Computed values

r2SCAN meta-GGA predicts that SrMnIrP2 (I-4m2) has a MFA critical temperature Tc of 644 K and an asymptotic Curie temperature of -804 K.
r2SCAN+U+rVV10 gives Co(SO4)2 (C2/m) a MFA critical temperature Tc of 32 K, an asymptotic Curie temperature of -32 K, a bandwidth of the spin-wave dispersion of 17 meV, a maximum magnon propagation speed of 11 km s⁻¹ and a magnon velocity (minimum) of 1.2 km s⁻¹.
r2SCAN+rVV10 gives Ag(BF4)2 (C2/m) a MFA critical temperature Tc of 10 K, an asymptotic Curie temperature of -9.1 K, a bandwidth of the spin-wave dispersion of 5.7 meV, a maximum magnon propagation speed of 3.9 km s⁻¹ and a magnon velocity (minimum) of 0.24 km s⁻¹.
r2SCAN+U gives Na2Fe(SO4)F3 (P21/m) a MFA critical temperature Tc of 148 K and an asymptotic Curie temperature of -152 K.
r2SCAN meta-GGA gives RaRu2O6 (P-31m) a MFA critical temperature Tc of 942 K, an asymptotic Curie temperature of -933 K, a bandwidth of the spin-wave dispersion of 208 meV, a maximum magnon propagation speed of 74 km s⁻¹ and a magnon velocity (minimum) of 2.8 km s⁻¹.
r2SCAN meta-GGA predicts that CaMnO3 (calcium manganite) (P6322) has a MFA critical temperature Tc of 527 K, an asymptotic Curie temperature of -498 K, a bandwidth of the spin-wave dispersion of 99 meV, a maximum magnon propagation speed of 37 km s⁻¹ and a magnon velocity (minimum) of 3.7 km s⁻¹.
r2SCAN meta-GGA gives GdBiV2O8 (I-4m2) a MFA critical temperature Tc of 0.42 K and an asymptotic Curie temperature of 0.42 K.
r2SCAN+U predicts that MnO(SO4) (C2/c) has a MFA critical temperature Tc of 295 K, an asymptotic Curie temperature of -313 K, a bandwidth of the spin-wave dispersion of 49 meV, a maximum magnon propagation speed of 24 km s⁻¹ and a magnon velocity (minimum) of 1.7 km s⁻¹.